Computed values

At the DFT-LDA level, InGa2AlP2N2 (space group Pmm2) shows an average DOS within approximately ±0.4 eV of the Fermi level of 0.086 states/eV per atom. At the r²SCAN+rVV10 level, Co2PdNi6 (space group C2/m) shows an average DOS within approximately ±0.4 eV of the Fermi level of 1.034 states/eV per atom, a spin polarization near the Fermi level of -72.95 % and a maximum site-projected spin moment of 2.036 Bohr magnetons. According to HSE, Ta2Nb4MoC7 (space group R-3m) has an average DOS within approximately ±0.4 eV of the Fermi level of 0.305 states/eV per atom. At the TASK level, Sn-site Pb (Pb_Sn) (site 3 of 3) in SnSi₃ (space group #6) (1 in 6) shows an average DOS within approximately ±0.4 eV of the Fermi level of 0.102 states/eV per atom. At the HSE level, Ga-site Pb (Pb_Ga) in Nb₃GaC₂ (space group #194) (1 in 8) shows an average DOS within approximately ±0.4 eV of the Fermi level of 0.223 states/eV per atom. At the r²SCAN level, Ir-site Pd (Pd_Ir) in RuIr₃ (space group #194) (1 in 18) shows an average DOS within approximately ±0.4 eV of the Fermi level of 1.089 states/eV per atom. At the HSE level, a neutral H interstitial in La2Ir2Ni (space group C2/m) (30-atom cell) shows an average DOS within approximately ±0.4 eV of the Fermi level of 0.405 states/eV per atom. According to GGA-PBEsol, Fe₂Mo (space group #194) (+1.5% biaxial strain in the (11-20) plane) (remark: doubtful) has an average DOS within approximately ±0.4 eV of the Fermi level of 1.216 states/eV per atom, a spin polarization near the Fermi level of 10.14 %, a maximum site-projected spin moment of 1.128 Bohr magnetons, a strain energy per atom of 7.612 meV per atom and a ⟨σ_∥⟩ (tension positive) of 7.065 GPa. According to r²SCAN+SOC, Rh₂CdAu₃Zn₆ (space group #107) has an average DOS within approximately ±0.4 eV of the Fermi level of 0.257 states/eV per atom and a mixing enthalpy with respect to P4/mmm RhAu₂Zn₃ and P4/mmm RhCd₂Zn₃ of -12.54 meV per atom. At the GGA-PBEsol level, a neutral vacancy on the C sublattice (V_C) (site 5 of 7) in TiHf₅NbC₇ (space group #8) (42-atom cell) shows an average DOS within approximately ±0.4 eV of the Fermi level of 0.214 states/eV per atom. At the HSE12s level, a neutral interstitial H atom (Hᵢ) in Pt₇Ag (space group #225) (32-atom cell) shows an average DOS within approximately ±0.4 eV of the Fermi level of 0.865 states/eV per atom. At the HSE12 level, cobalt (space group #63) (no spin) shows an average DOS within approximately ±0.4 eV of the Fermi level of 0.557 states/eV per atom.